ordered MgMnS1.5Te0.5 in Cm, #8, 120° spin spiral
functional: PBEsol
avg. NN distance rNN: 2.452 Å